Computed values

[linear response in r²SCAN] BaPd5Ge3 (Cmcm): electron-phonon coupling λ in r2SCAN = 0.41
[linear response in r²SCAN] Pt3In7 (Im-3m): electron-phonon coupling λ in r2SCAN = 0.25